Computed values

r²SCAN predicts that Zr₆RuIr₅ [P2/m, #10] has a volume-normalised absorption cross-section of a small spherical particle in water over 400–700 nm of 14 μm²/μm³ and a volume-normalised absorption cross-section of a small spherical particle in water over 700–1350 nm of 4.6 μm²/μm³.

r2SCAN+U gives Ba₃FeSn₂O₉ [P-3m1, #164] (remark: metallic, and in good metals electrons carry most of the heat) a K/G of 1.81, a longitudinal speed of sound of 6.13 km s⁻¹, a shear sound velocity of 3.46 km s⁻¹, an average elastic wave velocity v_m of 3.85 km s⁻¹, a Debye temperature T_D of 480 K and a theoretical minimum κ_L of 1.3 W/m-K.

MACE-MPA-0 (machine-learned potential) predicts that BaCdSeSO₈ [P1, #1] has a cell volume per atom of 14.9 Å³ per atom.

r²SCAN predicts that Y2AgAl [P4/mmm] has a width of the hyperbolic frequency range of 0.00 eV and a mean imaginary part of the interband dielectric function from 800 to 2500 nm of 16.

GGA-PBEsol predicts that SnGe₂Si [I-42d, #122] has a cell volume per atom of 24.5 Å³ per atom.

r2SCAN+rVV10 predicts that CdZnSe2 [P-4m2] (at 300 K) has a phononic part of the thermal conductivity of 6.6 W/m-K, a lattice thermal conductivity without isotope scattering of 6.8 W/m-K, a lattice thermal conductivity at a grain size of 100 nm of 3.5 W/m-K, a lattice thermal diffusivity of 4.2 mm²/s, a heat capacity at constant volume (C_v) of 1.57 MJ/(m³ K) and a heat-capacity-weighted anharmonic phonon linewidth as a percentage of frequency of 1.9.

r²SCAN gives Ba₄Ga₃Sn [Pmm2, #25] a density of states at the Fermi level with spin-orbit coupling of 0.62 per eV per atom.

r2SCAN+rVV10 shifted to the HSE06 gap gives K6Cl5F [C2/m] a lowest photon energy with direct absorption coefficient α_dir ≥ 1 μm⁻¹ of 6.58 eV, a calculated absorption onset relative to the band gap of 0.02 eV, a lowest photon energy with direct absorption coefficient α_dir ≥ 10 μm⁻¹ of 7.47 eV, a 589 nm absorption coefficient due to k-conserving transitions of 0.00 per μm and an ideal solar cell efficiency for a 0.5 μm thick absorber with direct absorption only of 0.0 %.

r2SCAN+rVV10 gives K2ZrI4Cl2 [C2/m] an average QTAIM atomic volume of K of 23.9 Å³, an average QTAIM atomic volume of Zr of 13.2 Å³, an average QTAIM atomic volume of I of 49.3 Å³ and an average QTAIM atomic volume of Cl of 32.9 Å³.

HSE gives ZrNbV₄ [F-43m, #216] (-1% [111] uniaxial strain) a DOS near E_F (about ±0.2 eV) of 1.422 states/eV per atom, a strain-induced change in total energy of -0.397 meV atom⁻¹ and a uniaxial stress (tension positive) of 0.872 GPa.

r2SCAN with HSE06 band edges gives an O self-interstitial in SrAs₂O₆ [P-31m, #162] an E(2+/+) - E_VBM of 1.07 eV, an E_CBM - E(2+/+) of 4.52 eV, an E(+/0) - E_VBM of 1.73 eV, an E_CBM - E(+/0) of 3.86 eV, an E(0/2−) - E_VBM of 4.36 eV and an E_CBM - E(0/2−) of 1.24 eV.

r2SCAN + spin-orbit coupling gives Ag2Al2TeSe3 [C2] an undoped Seebeck coefficient at 900 K in the density-of-states scattering model of -904 μV K⁻¹.